Crystal, Space group, System, Theory, Remark, Result
orthorhombic HfNiTe, Cmcm, -, r2SCAN+rVV10, -, reflectance (450 nm) 44 %; reflectance (550 nm) 46 %; reflectance (633 nm) 47 %; reflectance (650 nm) 47 %
monoclinic AgGaO8SSe, C2/m, C2/m order with 0% unlike pairs, HSE06 hybrid DFT, -, calculated band gap 3.67 eV
hexagonal CoCuSn3, P63mc, -, vdW-DF-C09, -, volume 19.4 Å³ per atom
monoclinic potassium fluoroselenite (KSeO2F), P21/m, -0.8% uniaxial strain along [100], r2SCAN meta-GGA, without LO-TO splitting, highest zone-center phonon 908 cm⁻¹